Calculated properties

With r2SCAN+rVV10 with independent particles and r2SCAN+rVV10's gap, where absorption reaches 1 per μm, we obtain for GeAsTe3 [R-3] (remark: by direct transitions alone, 0.39 eV above the indirect gap) an optical absorption edge taken at α = 1 μm⁻¹ of 0.82 eV.